Calculated properties

At the HSE06 hybrid DFT level, RbNpS3 in Pm-3m shows a computed gap of one spin of 3.39 eV.